First-principles data

Li2PbO3 (No. 15) was studied in GGA-PBE, where its cell volume V equals 273.5 Å³ and its number of atoms in the cell equals 24. Within SevenNet-0 (machine-learned potential), CaCu5-type LaNi5 (No. 191) is found to have a unit cell volume (6 atoms) of 85.24 Å³. NaBC4O8 (Cmcm) was studied in r²SCAN, where its unit-cell volume equals 648.5 Å³, its number of formula units Z equals 4 and its volume per atom equals 11.58 Å³. Co2Si (No. 62) was studied in SevenNet-l3i5 (machine-learned potential), where its conventional cell volume (12 atoms) equals 127.9 Å³ and its volume per atom equals 10.66 Å³.